Task: estimate the LDA result for Ba$_2$Ag (P$\bar{3}$m1).
Answer: unit cell volume 137.4 Å³ and number of formula units Z 1

Task: estimate the MACE-MPA-0 (machine-learned potential) result for PtCu (Amm2).
Answer: conventional cell volume 58.73 Å³ and number of formula units Z 2

Q: What does HSE06 give for Sc$_2$SbS (C2/m)?
A: The volume of the unit cell (Z = 2) is 168.5 Å³.

Q: What does r2SCAN+rVV10 give for Ac4Rh3P (Pm-3m)?
A: The cell volume V (Z = 1) is 223.0 Å³.

Task: estimate the revPBE result for AgCuIn (F$\bar{4}$3m).
Answer: cell volume 248.2 Å³ and number of atoms in the cell 12

Q: What does LDA give for ZnTi$_2$Mo (P4/mmm)?
A: The conventional cell volume is 59.36 Å³, the number of atoms in the cell is 4 and the volume per atom is 14.84 Å³.

Q: What does PBEsol give for Ta$_2$Co$_3$Ir (R$\bar{3}$m)?
A: The unit cell volume (hexagonal axes) is 235.9 Å³ and the number of formula units Z is 3.

Q: What does r2SCAN give for Mg$_2$Si$_2$AsP$_3$ (C2)?
A: The volume of the conventional unit cell (16 atoms) is 342.2 Å³.

Task: estimate the HSE06 result for SrPt$_2$Hg$_3$ (P6/mmm).
Answer: volume of the conventional unit cell (6 atoms) 136.0 Å³

Task: estimate the r2SCAN result for CuSb$_3$(PO$_4$)$_6$ (R3).
Answer: unit cell volume (hexagonal axes, Z = 3) 1309 Å³ and volume per atom 12.83 Å³

Task: estimate the PBEsol result for HfRu$_3$N$_4$ (C2/m).
Answer: volume of the conventional unit cell (16 atoms) 161.1 Å³

Q: What does r2SCAN+rVV10 give for Ti$_3$C$_2$F$_2$ (P$\bar{3}$m1)?
A: The volume of the unit cell (Z = 2) is 152.3 Å³.

Q: What does r2SCAN+rVV10 give for Hg$_2$O(NO$_3$) (P2$_1$/c)?
A: The cell volume is 410.8 Å³ and the number of formula units Z is 4.

Q: What does MACE-MPA-0 (machine-learned potential) give for TiZrCrN3 (P3m1)?
A: The unit-cell volume is 59.71 Å³, the number of formula units Z is 1 and the volume per atom is 9.952 Å³.

Q: What does PET-OMat-S (machine-learned potential) give for Cd$_2$As$_3$I (C2/c)?
A: The volume of the conventional unit cell (Z = 4) is 677.1 Å³.

Q: What does r2SCAN give for LiCuGa2O4 (P-3m1)?
A: The unit cell volume (8 atoms) is 78.56 Å³.

Q: What does MS2 give for Ca$_4$H$_5$F$_3$ (P$\bar{4}$3m)?
A: The volume of the unit cell (Z = 1) is 160.8 Å³.

Q: What does SevenNet-l3i5 (machine-learned potential) give for RhPt$_3$ (Pm$\bar{3}$m)?
A: The unit cell volume is 61.41 Å³ and the number of atoms in the cell is 4.

Q: What does r2SCAN give for MnFe$_2$CoB$_4$ (Imm2)?
A: The volume of the unit cell is 128.5 Å³, the number of atoms in the cell is 16 and the volume per atom is 8.030 Å³.

Task: estimate the MACE-MPA-0 (machine-learned potential) result for Y$_2$SiO$_5$ (Pnma).
Answer: cell volume (Z = 4) 491.9 Å³ and volume per atom 15.37 Å³

Task: estimate the r2SCAN result for Co$_3$Ge (Fm$\bar{3}$m).
Answer: volume of the unit cell 180.4 Å³ and number of formula units Z 4

Task: estimate the WC result for tetragonal LaVO$_4$.
Answer: cell volume (Z = 4) 362.4 Å³

Q: What does r2SCAN give for Hg3BeS4 (I-42m)?
A: The unit cell volume (Z = 2) is 358.7 Å³.

Task: estimate the r2SCAN result for Mg$_2$Zr$_2$Se$_2$S$_3$ (P$\bar{3}$m1).
Answer: volume of the conventional unit cell (Z = 1) 184.3 Å³

Q: What does r2SCAN give for Y$_2$Zr$_2$O$_5$S$_2$ (I4/mmm)?
A: The cell volume V is 366.5 Å³ and the number of atoms in the cell is 22.

Q: What does PBEsol give for DyNi4Sn (Cmmm, #65)?
A: The unit cell volume is 177.0 Å³, the number of atoms in the cell is 12 and the volume per atom is 14.75 Å³.

Q: What does PBE+D3(BJ) give for PbHfNP (R3m)?
A: The cell volume V (hexagonal axes, Z = 3) is 221.1 Å³.

Q: What does r2SCAN give for Ca$_2$ZnMoO$_6$ (P2$_1$/c)?
A: The cell volume V is 231.4 Å³ and the number of atoms in the cell is 20.

Q: What does PBE give for TiMg (R$\bar{3}$m)?
A: The conventional cell volume (hexagonal axes, 6 atoms) is 115.5 Å³.

Task: estimate the PBEsol result for Cd2OTe (Pnma).
Answer: unit cell volume 354.7 Å³ and number of atoms in the cell 16

Q: What does r2SCAN give for Sr$_2$Ag$_3$In (Cm)?
A: The cell volume V (12 atoms) is 319.2 Å³.

Q: What does r2SCAN give for CsH$_2$N (Cm)?
A: The unit cell volume is 150.0 Å³ and the number of formula units Z is 2.